α-cristobalite SiO2 [P41212], interstitial H; r2SCAN, against HSE06's band edges; donor ionization energy: 2.77 eV; depth of the defect's deepest level from the nearer band edge: 2.77 eV; acceptor charge transition level referenced to the VBM: 4.79 eV; formation energy of H_i⁺ at the VBM relative to H₂ gas: -1.61 eV
Cr₂NbO₂₄P₆V₃ [P1]; r2SCAN+U; elastic stiffness constant C24: 10.2 GPa; elastic stiffness constant C25: -7.4 GPa; elastic stiffness constant C26: 11.0 GPa; elastic stiffness constant C34: 5.9 GPa; elastic stiffness constant C35: -13.6 GPa; elastic stiffness constant C36: 5.2 GPa
FPS₃ [Pc]; r2SCAN (remark: signs depend on the cell's orientation); NLO coefficient d11: 37.8 pm/V; NLO coefficient d12: -3.27 pm/V; NLO coefficient d33: 2.42 pm/V; NLO coefficient d32: 1.88 pm/V; NLO coefficient d31: -1.69 pm/V; NLO coefficient d13: 0.13 pm/V
Pd₁₂Sb₃V [P4/mmm]; r2SCAN; DOS at the Fermi level (SOC included): 0.35 per eV per atom
Al₃Zn₂ [P3̄m1], (101̄0) face, slab thickness = 9.7 Å; LDA; work function Φ: 4.29 eV
Ac₃O₃Tl [C2/m]; r2SCAN+rVV10; g(E_F): 0.23 per eV per atom
InPRh₂ [Pmmn]; r2SCAN; absorption cross section per unit volume of a small sphere in water from 400 to 700 nm: 15 μm²/μm³; absorption cross section per unit volume of a small sphere in water from 700 to 1350 nm: 5.9 μm²/μm³
Ga₀.₃₁₂₅Al₀.₆₈₇₅As/AlAs heterojunction on a (001) GaAs substrate; HSE06 + SOC; ΔE_c (AlAs relative to Ga0.3125Al0.6875As): -0.172 eV; ΔE_v (Ga0.3125Al0.6875As relative to AlAs): 0.189 eV; calculated band gap of Ga0.3125Al0.6875As: 1.954 eV; calculated band gap of AlAs: 1.971 eV
Ge(NH3)2F4 [P21/c]; r2SCAN+rVV10; hole effective mass along a direction 7° from [101]: 3.0 m₀; hole effective mass along [010]: 8.5 m₀; hole effective mass along a direction 21° from [101̄]: 22 m₀
Cu6CoSnS8 [F-43m]; r2SCAN; PDOS(E_F) of copper 3d orbitals per eV per atom of Cu: 0.69; PDOS(E_F) of cobalt 3d orbitals per eV per atom of Co: 1.02; PDOS(E_F) of tin 5s orbitals per eV per atom of Sn: 0.008; PDOS(E_F) of tin 5p orbitals per eV per atom of Sn: 0.037; PDOS(E_F) of sulfur 3p orbitals per eV per atom of S: 0.69
RhPtBi6 [C2/m]; r2SCAN+rVV10; 6p-projected electron count per Bi site in the occupied bands: 3.1; centre of gravity of the occupied Bi 6p states with respect to the Fermi energy: -3.10 eV
γ-Mg₂GeO₄ (111)/zircon-type TbPO₄ (110) stack; r2SCAN+rVV10 with HSE06 band edges (remark: 4f levels left out); ΔE_v (Mg₂GeO₄ relative to TbPO₄): 0.0804 eV; ΔE_c (Mg₂GeO₄ relative to TbPO₄): -2.58 eV